Calculated properties

- cubic InCs₂SbBr₆ in Fm3̄m: GGA-PBEsol cell volume V 1523 Å³, number of atoms in the cell 40
- LuIn5C3At6 in P31m: r2SCAN+D3(BJ) cell volume V 396.6 Å³, number of formula units Z 1, volume per atom 26.44 Å³
- rhombohedral cadmium chloride (CdCl₂) in R3̄m: DFT-LDA cell volume V (hexagonal axes, Z = 3) 209.0 Å³
- La2Ni4ZnGe3 in P-4m2: MACE-MPA-0 (machine-learned potential) cell volume V 173.6 Å³, number of atoms in the cell 10